First-principles data

crystal	symmetry	theory	result
Ag3Na3P2	Pmmm	SevenNet-0 (machine-learned potential)	unit cell volume 198.6 Å³; number of formula units Z 1; volume per atom 24.82 Å³
CuKLa2S6	C2/c	r2SCAN+rVV10	volume of the unit cell (40 atoms) 974.4 Å³; volume per atom 24.36 Å³
CaCu2O4	I4_1/a	r2SCAN+U	unit cell volume (Z = 4) 306.0 Å³
ErNi4P2	P42/mnm	DFT (r2SCAN)	unit cell volume (14 atoms) 175.6 Å³
Ge2Rh2Y	I4/mmm	DFT (r2SCAN)	unit cell volume (Z = 2) 174.1 Å³; volume per atom 17.41 Å³
Ag3Al5	Amm2	r2SCAN+SOC	unit cell volume 262.5 Å³; number of formula units Z 2
As3Ca2Mg2	C2/m	DFT (r2SCAN)	unit cell volume 662.8 Å³; number of atoms in the cell 28
stannite Ag2Se4SiZn	-	CAM-B3LYP	unit cell volume 394.9 Å³; number of formula units Z 2
Sr3CaSe8	P2	DFT (r2SCAN)	cell volume (12 atoms) 342.3 Å³; volume per atom 28.53 Å³
Cd3Ga2O6	R3m	DFT (PBEsol)	unit cell volume (hexagonal axes, 33 atoms) 436.6 Å³
PNF2	Cmc21	r2SCAN+rVV10	unit cell volume 211.4 Å³; number of formula units Z 4
HgS3Te3Zn5	P3m1	DFT (PBE)	unit cell volume 309.9 Å³; number of formula units Z 1
PtRe2Se2Te4	P-6m2	r2SCAN+rVV10	volume of the conventional unit cell 229.2 Å³; number of formula units Z 1; volume per atom 25.47 Å³
Ge3SiW2	Amm2	HISS+SOC	unit cell volume 172.0 Å³; number of atoms in the cell 12
BaBiFZn	P4/nmm	r2SCAN+D3(BJ)	unit cell volume 196.5 Å³; number of atoms in the cell 8
C8H9BrN2O3	P-1	HSE06+D3	unit cell volume (Z = 2) 492.7 Å³